Calculated properties

formula	symmetry	functional	remark	result
Pb7C2	No. 11	r²SCAN	-	cell volume V 1870 Å³; number of atoms in the cell 72
Sc3PdGa2	No. 123	r2SCAN+D3(BJ)	-	unit cell volume 108.2 Å³; number of atoms in the cell 6
ZrTe5	No. 63	MACE-MPA-0+D3(BJ) (machine-learned potential)	-	conventional cell volume (24 atoms) 786.1 Å³
TlSe	No. 225	r²SCAN	-	cell volume V 217.6 Å³; number of formula units Z 4
BaPt5	No. 191	r²SCAN	-	volume of the conventional unit cell 116.2 Å³; number of formula units Z 1
In2Ga3P5	No. 160	GFN1-xTB (tight binding)	-	conventional cell volume (hexagonal axes) 711.1 Å³; number of atoms in the cell 30
MgLaIrGe2	No. 119	HSE06	-	unit cell volume 195.2 Å³; number of atoms in the cell 10
Y4SiSe3	No. 139	PBEsol	-	unit cell volume (Z = 2) 373.3 Å³
Ba2Ag2Te3	R-3m	r2SCAN+rVV10	-	unit cell volume (hexagonal axes) 717.1 Å³; number of atoms in the cell 21
GeAs2S2Te2	I-4m2	PBE	-	volume of the unit cell (14 atoms) 335.4 Å³; volume per atom 23.96 Å³
LiIrO3	No. 70	r²SCAN	-	unit-cell volume 888.0 Å³; number of formula units Z 16
TaNiPd6	No. 139	r²SCAN	-	volume of the unit cell (16 atoms) 233.3 Å³
Ce3ZrO8	No. 221	PBEsol	-	conventional cell volume 150.3 Å³; number of formula units Z 1; volume per atom 12.52 Å³
perovskite CoInO3	No. 62	r2SCAN+U	-	unit cell volume (20 atoms) 195.8 Å³
Mn7Pd9	No. 139	r²SCAN	-	unit cell volume (32 atoms) 472.6 Å³
Li2CsAsI6	No. 148	r²SCAN	-	volume of the unit cell (hexagonal axes, Z = 3) 1305 Å³
Cu2SiO4	No. 122	r²SCAN	doubtful	volume of the unit cell (28 atoms) 314.9 Å³; volume per atom 11.24 Å³
CsBaMgF5	No. 129	r2SCAN+rVV10	-	unit cell volume 255.4 Å³; number of atoms in the cell 16
Pd3CuSn2	P4/mmm	MACE-MPA-0 (machine-learned potential)	-	conventional cell volume (6 atoms) 101.8 Å³
YScAlN3	I4mm	SevenNet-0+D3(BJ) (machine-learned potential)	-	cell volume V 140.1 Å³; number of atoms in the cell 12
SbBN2	P3m1	PBEsol	-	cell volume V (4 atoms) 42.56 Å³; volume per atom 10.64 Å³
TiW4C5	R3m	r²SCAN	-	cell volume (hexagonal axes, 30 atoms) 307.2 Å³
In3Ga2Sn3	P-1	r²SCAN	-	cell volume (Z = 1) 205.4 Å³
Sr3Ga2O6	No. 146	r²SCAN	-	unit cell volume (hexagonal axes) 1612 Å³; number of formula units Z 9
Ni2InPb2Bi4	No. 31	r²SCAN	-	cell volume V (18 atoms) 510.3 Å³
AgCdGaTe3	No. 9	r2SCAN+rVV10	-	cell volume (24 atoms) 759.8 Å³; volume per atom 31.66 Å³
Ba3SrAg4S6	No. 8	PBEsol	-	unit cell volume 671.5 Å³; number of formula units Z 2; volume per atom 23.98 Å³
SrCdOTe	No. 186	AM05	-	volume of the unit cell 205.3 Å³; number of formula units Z 2
Zr2Co	No. 140	LDA	-	unit cell volume 205.1 Å³; number of formula units Z 4
KLiNb2Se6	No. 146	PBEsol	-	unit cell volume (hexagonal axes) 852.6 Å³; number of formula units Z 3
K2AgAuI4	No. 42	r2SCAN+rVV10	-	unit cell volume (32 atoms) 1212 Å³
SrB2O3F2	No. 150	r²SCAN	-	unit cell volume 77.44 Å³; number of formula units Z 1